1. KAlH4 (potassium alanate) (Ama2, #40): DFT (r2SCAN) cell volume V 366.0 Å³, number of atoms in the cell 24